DFT results

PET-OMat-S (machine-learned potential) predicts that Mn2Hf2ZrS8 (C2) has a unit cell volume (Z = 2) of 561.4 Å³. PBE predicts that Cs3RbAu4 (Pm-3m) has a cell volume V of 398.9 Å³ and a number of formula units Z of 1. rev-vdW-DF2 gives WS2 (tungsten(IV) sulfide) (R-3m) a unit-cell volume (hexagonal axes) of 159.5 Å³ and a number of formula units Z of 3. EAM (force field) gives MoAl3 (P63/mmc) a volume of the unit cell of 137.9 Å³ and a number of formula units Z of 2. r2SCAN predicts that ordered Mg0.25Cd0.75S (P-43m) has a conventional cell volume of 197.4 Å³, a number of atoms in the cell of 8 and a volume per atom of 24.67 Å³. vdW-DF-C09 gives CdZnTe2 (R3m) a unit cell volume (hexagonal axes) of 383.9 Å³ and a number of formula units Z of 3. r2SCAN gives MnP-type NiSi (Pnma) a volume of the unit cell of 95.22 Å³ and a number of formula units Z of 4. r2SCAN predicts that Mo2N (dimolybdenum nitride) (Pmmn) has a cell volume V of 71.72 Å³ and a number of atoms in the cell of 6. r2SCAN predicts that Zr2Ag3PdSn2 (Pn-3m) has a volume of the conventional unit cell (16 atoms) of 306.1 Å³. r²SCAN+rVV10 gives Rh3Te4 (R-3m) a unit cell volume (hexagonal axes) of 474.0 Å³ and a number of atoms in the cell of 21. MACE-MPA-0 (machine-learned potential) gives NbWAl6 (Cmmm) a unit cell volume (16 atoms) of 237.8 Å³. rev-vdW-DF2 gives Y2Pt2AsSb (R3m) a volume of the conventional unit cell (hexagonal axes) of 415.7 Å³ and a number of formula units Z of 3. r2SCAN predicts that TiWCo4 (F-43m) has a unit cell volume (Z = 4) of 295.7 Å³. PET-OMAD-S (machine-learned potential) gives BaGa3In (I4mm) a cell volume (10 atoms) of 238.2 Å³. LDA predicts that Mg2Si (Fm-3m) has a unit cell volume (Z = 4) of 245.2 Å³. PET-OMat-S+D3(BJ) (machine-learned potential) gives GeBiTe3 (R-3) a cell volume (hexagonal axes) of 964.5 Å³ and a number of atoms in the cell of 30. r2SCAN predicts that MgTaC2 (R-3m) has a unit cell volume (hexagonal axes, 12 atoms) of 138.8 Å³. PET-OMat-S (machine-learned potential) gives In3Ni2 (Immm) a volume of the conventional unit cell of 186.0 Å³ and a number of formula units Z of 2. HSE06 gives YC2 (C2/m) a unit cell volume (12 atoms) of 157.7 Å³ and a volume per atom of 13.14 Å³. r2SCAN gives BaIr2Zn2 (I4/mmm) a conventional cell volume (Z = 2) of 201.1 Å³. r2SCAN gives Zn4OF6 (P42/nmc) a unit cell volume (Z = 2) of 238.7 Å³. MACE-MPA-0 (machine-learned potential) gives rutile-type silicon(IV) oxide a unit cell volume (6 atoms) of 48.73 Å³. GAM gives CrSn4 (Im-3m) a cell volume V of 278.7 Å³ and a number of formula units Z of 2. GAM predicts that Ca3SiO (Imma) has a volume of the unit cell of 422.7 Å³, a number of atoms in the cell of 20 and a volume per atom of 21.14 Å³.